First-principles data

Q: What does r²SCAN with HSE06 band edges give for a TaRu/O-terminated diamond (001) Schottky junction (remark: this method failed its lab check)?
A: The Ec − EF at the interface is 3.18 eV and the EF − Ev at the interface is 2.11 eV.

Task: estimate the r²SCAN+rVV10 with HSE06 band edges result for P-3m1 PdTe2(0001) on I4/m Ba2CaWO6(101) (remark: this method failed a lab check: a barrier's change between two metals on one substrate).
Answer: Ec − EF at the interface 3.47 eV and EF − Ev at the interface 0.77 eV

Task: estimate the r²SCAN with HSE06 band edges result for a TaRh₃/4H-SiC (0001) Schottky junction (remark: this method failed its lab check).
Answer: Ec − EF at the interface 1.88 eV and EF − Ev at the interface 1.25 eV

Q: What does r²SCAN+rVV10 with HSE06 band edges give for P-3m1 Ta2C(0001) on R-3 MgTiO3(01-12) (remark: this method failed a lab check: a barrier's change between two metals on one substrate)?
A: The Ec − EF at the interface is 0.910 eV and the EF − Ev at the interface is 4.36 eV.

Task: estimate the r²SCAN with hybrid band edges result for an a-Al₀.₈Sc₀.₂O₁.₅ gate dielectric on GaN (remark: a learned potential made the glass; this method failed a lab check: barrier for electrons).
Answer: conduction band offset Ec(insulator) − Ec(semiconductor) 2.713 eV

Q: What does r²SCAN+rVV10 with HSE06 band edges give for a cubic YPd₃ (100)/tetragonal SnO (001) Schottky contact (remark: this method failed a lab check: a barrier's change between two metals on one substrate)?
A: The Ec − EF at the interface is 0.0157 eV and the EF − Ev at the interface is 0.227 eV.

Q: What does r²SCAN+rVV10 with HSE06 band edges give for a face-centered cubic Pb (110)/tetragonal GeO₂ (110) Schottky contact (remark: this method failed a lab check: a barrier's change between two metals on one substrate)?
A: The Ec − EF at the interface is 0.483 eV and the EF − Ev at the interface is 3.27 eV.

Q: What does r²SCAN with HSE06 band edges give for a W₅Si₃/Si (111) Schottky junction, with segregated Te (remark: this method failed its lab check)?
A: The Ec − EF at the interface is 0.40 eV and the EF − Ev at the interface is 0.71 eV.

Task: estimate the r²SCAN with HSE06 band edges result for ErBi on InGaP2(110) (remark: this method failed its lab check; 4f levels left out).
Answer: Ec − EF at the interface 0.59 eV and EF − Ev at the interface 1.14 eV

Task: estimate the r²SCAN+rVV10 with HSE06 band edges result for a face-centered cubic Au (100)/cubic ScN (100) Schottky contact (remark: this method failed a lab check: a barrier's change between two metals on one substrate).
Answer: Ec − EF at the interface 0.295 eV and EF − Ev at the interface 0.628 eV

Q: What does r²SCAN+rVV10 with HSE06 band edges give for R-3m PdCoO2(01-12) on P63mc ZnO(10-10) (remark: this method failed a lab check: a barrier's change between two metals on one substrate)?
A: The Ec − EF at the interface is 0.53 eV and the EF − Ev at the interface is 1.99 eV.

Task: estimate the r²SCAN with HSE06 band edges result for a VSb₂/3C-SiC (110) Schottky junction (remark: this method failed its lab check).
Answer: Ec − EF at the interface 0.29 eV and EF − Ev at the interface 1.94 eV

Q: What does r²SCAN+rVV10 with HSE06 band edges give for Ga (010) on top of baddeleyite-structured ZrO₂ (1̄11)?
A: The Ec − EF at the interface is 1.47 eV.

Q: What does r²SCAN+rVV10 with HSE06 band edges give for a tetragonal Ni₃P (100)/cubic SrTiO₃ (100) Schottky contact (remark: this method failed a lab check: a barrier's change between two metals on one substrate)?
A: The Ec − EF at the interface is 0.44 eV and the EF − Ev at the interface is 2.90 eV.

Task: estimate the r²SCAN with HSE06 band edges result for a W₅Si₃/Si (111) Schottky junction, with segregated Zr (remark: this method failed its lab check).
Answer: Ec − EF at the interface 0.43 eV and EF − Ev at the interface 0.69 eV

Task: estimate the r²SCAN with HSE06 band edges result for a NiGe/ZnO (0001̄) Schottky junction (remark: this method failed its lab check).
Answer: Ec − EF at the interface 0.13 eV and EF − Ev at the interface 2.37 eV